With r²SCAN+rVV10, we obtain for Rb2SnTe2Se [P-1, triclinic] a minimum Sn–Se interatomic distance of 2.61 Å, a minimum Sn–Te interatomic distance of 2.68 Å and a minimum Rb–Te interatomic distance of 3.59 Å.

Calculations on RbCdCrF6 [Imma] with r²SCAN+U yield a minimum Cr–F interatomic distance of 1.90 Å, a minimum Cd–F interatomic distance of 2.15 Å and a minimum Rb–F interatomic distance of 2.94 Å.

Calculations on K3CdPu2O9 [P-3m1] with DFT (r2SCAN) yield a minimum Pu–O interatomic distance of 1.96 Å, a minimum Cd–O interatomic distance of 2.27 Å and a minimum K–O interatomic distance of 2.96 Å.

Calculations on BaV2SbO8 [P-3, trigonal] with r²SCAN+U yield a minimum V–O interatomic distance of 1.65 Å, a minimum Sb–O interatomic distance of 2.03 Å and a minimum Ba–O interatomic distance of 2.93 Å.

Calculations on Rb3La2NdO6 [C2/m, monoclinic] with DFT (r2SCAN) yield a minimum Nd–O interatomic distance of 2.43 Å, a minimum La–O interatomic distance of 2.46 Å and a minimum Rb–O interatomic distance of 2.97 Å.

Calculations on Y2ZrGaN [P4/mmm, tetragonal] with DFT (r2SCAN) yield a minimum Zr–N interatomic distance of 2.21 Å, a minimum Y–N interatomic distance of 2.38 Å and a minimum Y–Ga interatomic distance of 3.25 Å.

With DFT (r2SCAN), we obtain for Y2CoGa4Ge2 [I4/mmm] a minimum Co–Ga interatomic distance of 2.43 Å, a minimum Ga–Ge interatomic distance of 2.86 Å and a minimum Y–Ge interatomic distance of 2.94 Å.

With DFT (r2SCAN), we obtain for Cd4Al6O12Se [I-43m] a minimum Al–O interatomic distance of 1.75 Å, a minimum Cd–O interatomic distance of 2.21 Å and a minimum Cd–Se interatomic distance of 2.64 Å.

Calculations on Ti4Nb4Mo [I4/mmm, tetragonal] with DFT (r2SCAN) yield a minimum Ti–Mo interatomic distance of 2.70 Å and a minimum Nb–Nb interatomic distance of 2.79 Å.

Calculations on Ho5Ni2Bi [I4/mcm, tetragonal] with DFT (r2SCAN) yield a minimum Ho–Ni interatomic distance of 2.83 Å and a minimum Ho–Bi interatomic distance of 3.27 Å.

With r²SCAN+U, we obtain for K2BaPuBr8 [P2/m, monoclinic] a minimum Pu–Br interatomic distance of 2.75 Å, a minimum Ba–Br interatomic distance of 3.12 Å and a minimum K–Br interatomic distance of 3.16 Å.

With r²SCAN+rVV10, we obtain for Ti2PSe2 [R-3m, rhombohedral] a minimum Ti–P interatomic distance of 2.48 Å and a minimum Ti–Se interatomic distance of 2.55 Å.

Calculations on Mg5In8Sn [I-4, tetragonal] with DFT (r2SCAN) yield a minimum Mg–In interatomic distance of 2.89 Å, a minimum In–In interatomic distance of 3.07 Å and a minimum In–Sn interatomic distance of 3.14 Å.

Calculations on Tl3Ca2OsO6 [C2/m, monoclinic] with DFT (r2SCAN) yield a minimum Os–O interatomic distance of 1.98 Å, a minimum Ca–O interatomic distance of 2.34 Å and a minimum Tl–O interatomic distance of 2.72 Å.

Calculations on CsNaSiF6 [P312, trigonal] with DFT (r2SCAN) yield a minimum Si–F interatomic distance of 1.70 Å, a minimum Na–F interatomic distance of 2.29 Å and a minimum Cs–F interatomic distance of 2.99 Å.

Calculations on Cs2ZnPdF6 [Fm-3m, cubic] with DFT (r2SCAN) yield a minimum Zn–F interatomic distance of 2.07 Å, a minimum Pd–F interatomic distance of 2.23 Å and a minimum Cs–F interatomic distance of 3.04 Å.

Calculations on La2PdGa4Al3 [P-4m2, tetragonal] with DFT (r2SCAN) yield a minimum Ga–Al interatomic distance of 2.52 Å, a minimum Pd–Ga interatomic distance of 2.58 Å and a minimum La–Al interatomic distance of 3.30 Å.

With r²SCAN+U, we obtain for La4CuMn3O12 [P-1] a minimum Mn–O interatomic distance of 1.92 Å, a minimum Cu–O interatomic distance of 2.04 Å and a minimum La–O interatomic distance of 2.41 Å.

Calculations on Rb2Ca2UO6 [C2/m, monoclinic] with DFT (r2SCAN) yield a minimum U–O interatomic distance of 2.09 Å, a minimum Ca–O interatomic distance of 2.35 Å and a minimum Rb–O interatomic distance of 2.90 Å.

Calculations on C16H22N8NiO10 [P-1, triclinic] with r²SCAN+rVV10 yield a minimum Ni–O interatomic distance of 2.03 Å.

Calculations on Y6Mn2In [Immm, orthorhombic] with DFT (r2SCAN) yield a minimum Mn–Mn interatomic distance of 2.51 Å, a minimum Y–Mn interatomic distance of 2.91 Å and a minimum Y–In interatomic distance of 3.19 Å.

Calculations on C14H11BrN2O4 [P-1] with r²SCAN+rVV10 yield a minimum H–N interatomic distance of 1.01 Å, a minimum C–H interatomic distance of 1.08 Å, a minimum O–N interatomic distance of 1.22 Å, a minimum C–O interatomic distance of 1.23 Å, a minimum C–C interatomic distance of 1.39 Å and a minimum C–Br interatomic distance of 1.89 Å.

With DFT (r2SCAN), we obtain for ThTiSi3 [P63/mmc, hexagonal] a minimum Si–Si interatomic distance of 2.40 Å, a minimum Ti–Si interatomic distance of 2.58 Å and a minimum Th–Si interatomic distance of 3.08 Å.

With DFT (r2SCAN), we obtain for La2Rh3Sb2 [I213, cubic] a minimum Rh–Sb interatomic distance of 2.60 Å and a minimum La–Rh interatomic distance of 2.86 Å.